[r2SCAN] PdPtCu3 (C2/m): DOS(E_F) (with SOC) = 0.42 per eV per atom
[r2SCAN] CeCu2Si2 (I4/mmm): shear modulus = 77.6 GPa, E-modulus = 190 GPa, Poisson's ratio σ = 0.22, mass density = 6.55 g/cc, bulk modulus B = 113 GPa, universal anisotropy factor A_U = 0.14; vs experimental value: bulk modulus = 125 GPa
[HSE06] zinc-blende SiGe (F-43m), B on Si's site next to interstitial H, an ordered alloy (remark: B_Si–H_i(0) can rearrange into a lower defect; B_Si(-1) can rearrange into a lower defect): E_b for B_{Si}^{-1} + H_{i}^{+1} -> (B_{Si}–H_{i})^{0} (positive = bound) = 0.90 eV
[r²SCAN+rVV10 shifted to the HSE06 gap] C18H20O4 (P-1): photon energy hν at the 1 per micron onset of direct absorption = 4.90 eV, theoretical absorption onset relative to the band gap = 0.08 eV, photon energy hν at the 10 per micron onset of direct absorption = 5.13 eV, direct absorption coefficient at 589 nm = 0.00 per μm, limiting efficiency of a 0.5-micrometre-thick solar cell based on the direct absorption spectrum = 0.0 %
[HSE06] orthorhombic ZnSiN2: high-frequency dielectric constant = 4.61, wavenumber of the lowest optical phonon at the Γ point = 147 cm-1, highest zone-centre phonon wavenumber with the longitudinal-optical (LO) correction = 1035 cm-1
[r²SCAN+rVV10] SnY2Te (P4/mmm): ΔE_f = -1.28 eV per atom
[r2SCAN] Mn2BiSe4 (Cmcm): magnitude of the Mn spin magnetic moment with spin-orbit coupling = 4.14 μB, net spin moment with SOC = 8.94 μB per formula unit
[r2SCAN] Rh2ThBa (P-6m2): magnetic moment per atom = 0.00 μ_B/atom
[r²SCAN+rVV10] melt-quenched amorphous GeSbS (atomic ratio Ge:Sb:S = 8:56:36) (remark: a learned potential made the glass): average BEC of Ge = 2.22 e, average BEC of S = -2.36 e, average BEC of Sb = 1.21 e
[r2SCAN] melt-quenched amorphous Al2HfO5, titanium incorporated on the aluminum site, configurational average over sites, E_F − E_VBM = 0 eV, elemental reservoirs ω-Ti (P6/mmm) and fcc Al (Fm-3m) (remark: the same calculation in HSE06 failed its lab check; a learned potential made the glass): E_f (q = +1) = -2.18 eV, E_f (q = 0) = 0.84 eV, E_f (q = -1) = 5.00 eV
[r2SCAN] AuLaO2 (Immm): Pugh's ductility index (B/G) = 3.13, compressional wave velocity = 3.85 km s⁻¹, transverse speed of sound = 1.82 km s⁻¹, average sound velocity = 2.05 km s⁻¹, Debye temperature T_D = 230 K, κ_min = 0.59 W m-1 K-1
[r2SCAN] MgPd6As4 (P-6m2): real part of the dielectric function at 633 nm = -4.9, ε_2 at 633 nm = 16